First-principles data

compound & symmetry & theory & result \\
\hline
orthorhombic zirconium nitride (Zr$_3$N$_2$) & Fddd & PBEsol, quasi-harmonic to first order, at constant pressure, with the electrons' part, if any & constant-pressure heat capacity at 300 K calculated with PBEsol 103.5 J/(mol K) \\
tetragonal magnesium technetium phosphide (MgTcP) & P4/nmm & a learned potential, quasi-harmonic to first order, at constant pressure, on a structure that the potential relaxed and DFT didn't & C$_p$ at 300 K (MLIP) 67.2 J/(mol K) \\
rhombohedral uranium zirconium carbide (U$_4$ZrC$_3$) & R$\bar{3}$m & PBEsol, quasi-harmonic to first order, at constant pressure, with the electrons' part, if any & constant-pressure heat capacity at 300 K calculated with PBEsol 180.0 J/(mol K) \\
Sr3Ga3Si2GeH3 & R3 & PET-OMAD-S (machine-learned potential) & average linear CTE at 300 K 18.42 ppm/°C; Gruneisen gamma at 300 K 1.503; isobaric heat capacity at 300 K 234.5 J/(mol K); standard entropy at 298.15 K 326.4 J/(mol K) \\